Computed values

Formula, Symmetry, Method, Result
Ba3ZnHgP4, "Cm, monoclinic", DFT-r2SCAN, unit-cell volume 484.0 Å³; number of formula units Z 2
CsZn2Al2, "I4/mmm, tetragonal", DFT-PBEsol, unit-cell volume 238.1 Å³; number of atoms in the cell 10; volume per atom 23.81 Å³
ZrRhPtPd, "Pmmm, orthorhombic", HSEsol+SOC, cell volume 60.94 Å³; number of formula units Z 1; volume per atom 15.23 Å³
Ga4P3Sb, Amm2, DFT-r2SCAN, unit-cell volume (16 atoms) 356.3 Å³
Zn3BeS4, R3m, DFT-HSE06, "unit-cell volume (hexagonal axes, 24 atoms) 445.2 Å³; volume per atom 18.55 Å³"
Pd2Cu3Ni2, R3m, EAM (force field), unit-cell volume (hexagonal axes) 266.4 Å³; number of formula units Z 3
LaGa2, "P6/mmm, hexagonal", DFT-PBEsol, unit cell volume 69.25 Å³; number of atoms in the cell 3
Sr3RuFe2O9, "P-3m1, trigonal", DFT-PBEsol, cell volume 170.6 Å³; number of formula units Z 1
LiCrSe2, "P6_3mc, hexagonal", DFT-r2SCAN, unit-cell volume (8 atoms) 148.0 Å³; volume per atom 18.50 Å³
LaNbS4, "P2/c, monoclinic", PET-MAD-S 1.6 (machine-learned potential), unit cell volume (12 atoms) 283.4 Å³; volume per atom 23.62 Å³
Ca2V2Ni11Pd, "I4/mmm, tetragonal", PET-OMAD-S (machine-learned potential), cell volume 395.3 Å³; number of atoms in the cell 32
Si, Ia-3, DFT-r2SCAN, unit cell volume 293.3 Å³; number of atoms in the cell 16; volume per atom 18.33 Å³
Mg2Cd6S3Se5, "Cm, monoclinic", DFT (LDA), volume of the conventional unit cell 810.9 Å³; number of formula units Z 2
BeTe, "F-43m, cubic", PET-MAD-S 1.6 (machine-learned potential), cell volume (Z = 4) 181.2 Å³
γ-H4NBr, -, DFT (LDA), unit cell volume 118.9 Å³; number of atoms in the cell 12
In2SbBi, "I-42d, tetragonal", DFT-PBEsol, volume of the conventional unit cell 574.0 Å³; number of atoms in the cell 16
SrBe2N2, "I4/mcm, tetragonal", DFT-HSE06, unit-cell volume (Z = 4) 235.6 Å³; volume per atom 11.78 Å³
L12 LaPd3, "Pm-3m, cubic", optB88-vdW, unit cell volume (4 atoms) 76.93 Å³
TiNbMoAl5, "P4/mmm, tetragonal", PET-MAD-S 1.6 (machine-learned potential), volume of the unit cell 128.1 Å³; number of atoms in the cell 8
TaRh5Ga4, "P4/mmm, tetragonal", DFT-r2SCAN, unit cell volume (10 atoms) 139.1 Å³
BaTaO3, "Pm-3m, cubic", r2SCAN+rVV10, unit cell volume 67.92 Å³; number of atoms in the cell 5
Be2Zn3O5, "Imm2, orthorhombic", DFT-PBEsol, unit cell volume (Z = 2) 191.1 Å³; volume per atom 9.556 Å³
Ba2Au3Ge, "Pmm2, orthorhombic", DFT-r2SCAN, volume of the conventional unit cell (6 atoms) 169.1 Å³; volume per atom 28.19 Å³
FeCo2Ni4, "R-3m, rhombohedral", DFT-PBEsol, "unit cell volume (hexagonal axes, Z = 3) 220.3 Å³"